half-Heusler titanium cobalt antimonide (+2.4% biaxial strain in the (001) plane, other dimensions held) was studied in GGA-PBEsol (remark: doubtful), where its m_e* equals 2.27 m0.
Na2(ClO4)F [Pnma] was studied in r²SCAN, where its net spin moment equals 0.00 μ_B/atom.
SrAgP [P63/mmc] was studied in HSE06@PBE, where its theoretical E_g equals 1.01 eV.
BaInGaP2 [P-6m2] was studied in r²SCAN, where its V/N equals 26.0 Å3/atom.